formula  symmetry  method  remark  result
SrPbTi2O6  I4mm  PBEsol  -  unit cell volume (20 atoms) 241.9 Å³
ScLuO3  P3m1  PBE  -  unit-cell volume (Z = 1) 60.09 Å³
Sc₂In₂AlN₅  R3̄m, rhombohedral  LDA  -  conventional cell volume (hexagonal axes) 329.1 Å³; number of atoms in the cell 30
Mn₂Ni₁₂AlCd  I4/mmm, tetragonal  r2SCAN  -  conventional cell volume (32 atoms) 367.8 Å³; volume per atom 11.49 Å³
Sr₂Mg₂ZnHg₃Si₄  Pm, monoclinic  PBEsol  -  volume of the conventional unit cell 255.1 Å³; number of formula units Z 1
NbRu₆Ga₅  Cmmm, orthorhombic  r2SCAN  -  volume of the unit cell (Z = 2) 332.2 Å³
TiTa₂NbC₄  Cmmm, orthorhombic  LDA  -  cell volume (Z = 2) 169.2 Å³; volume per atom 10.58 Å³
Ba₂Bi₂O₅  P2₁/c, monoclinic  SevenNet-l3i5 (machine-learned potential)  -  unit cell volume 359.5 Å³; number of formula units Z 2
Zr₃CN₂  P6̄2m, hexagonal  PBEsol  -  unit-cell volume (6 atoms) 74.58 Å³; volume per atom 12.43 Å³
Cs₃CeBi₂S₆  C2/m, monoclinic  r2SCAN+rVV10  -  conventional cell volume 733.9 Å³; number of formula units Z 2; volume per atom 30.58 Å³
Cs₂SiBrI₅  I4mm, tetragonal  r2SCAN  -  conventional cell volume (Z = 2) 758.8 Å³; volume per atom 42.15 Å³
NiBe  Pm-3m  r2SCAN+rVV10  -  unit cell volume 17.22 Å³; number of formula units Z 1
PdRhCo₃  Cmmm, orthorhombic  HSE12  doubtful: the cell isn't fully relaxed  unit cell volume (Z = 4) 266.4 Å³
BaCaPt₈B₂  P6/mmm, hexagonal  r2SCAN  -  volume of the unit cell 200.8 Å³; number of formula units Z 1
ThCoSb  F4̄3m, cubic  r2SCAN  -  cell volume (Z = 4) 274.7 Å³
Mo₃AlC₂ MAX phase  -  PBEsol  -  conventional cell volume 146.6 Å³; number of formula units Z 2
Li₄RuO₅  C2/c, monoclinic  r2SCAN  -  unit cell volume 403.2 Å³; number of atoms in the cell 40
AgIn3  P4/mmm  r2SCAN  -  cell volume V (4 atoms) 92.89 Å³; volume per atom 23.22 Å³
Ta₂O₅  C2/m, monoclinic  r2SCAN  -  volume of the unit cell 193.3 Å³; number of formula units Z 2
Cu₂PbSnS₅  P3m1, trigonal  LDA  -  conventional cell volume 162.7 Å³; number of atoms in the cell 9; volume per atom 18.08 Å³
VW₃  Fm3̄m, cubic  MACE-MPA-0 (machine-learned potential)  -  unit-cell volume (Z = 4) 247.7 Å³
MgCd₂ZnTe₃Se  P1, triclinic  PBEsol  -  unit cell volume (8 atoms) 244.9 Å³
Sb3AlAs4  P3m1  PBEsol  -  volume of the conventional unit cell 243.3 Å³; number of atoms in the cell 8
PbHgSSe  Pmm2  PBE  -  conventional cell volume 113.0 Å³; number of atoms in the cell 4